Formula & Space group & Case & Theory & Result \\
\hline
TaV$_{2}$C$_{2}$ & No. 194 & - & PET-OMat-S (machine-learned potential) & C$_{11}$ 378.9 GPa; C$_{12}$ 110.0 GPa; C$_{13}$ 145.8 GPa; C$_{33}$ 389.9 GPa; C$_{44}$ -272.7 GPa \\
MgPtO$_{3}$ & No. 161 & temp. 600 K & r2SCAN & median heat-carrier MFP 49 nm; v$_{median}$ of heat-carrying phonons 3.3 km/s; median phonon lifetime (heat-carrying modes) 14 ps \\
VOsB4 & Pmma & - & r2SCAN & shear elastic modulus 252 GPa; E 593 GPa \\
interface of InAs with CdSe$_{1-x}$Te$_{x}$ (x = 0.0625), strained to InAs (110) & - & - & HSE06 + SOC & valence band offset E$_{v}$(InAs) − E$_{v}$(CdSe$_{0.9375}$Te$_{0.0625}$) 0.683 eV; calculated band gap of InAs 0.300 eV; calculated band gap of CdSe$_{0.9375}$Te$_{0.0625}$ 1.299 eV \\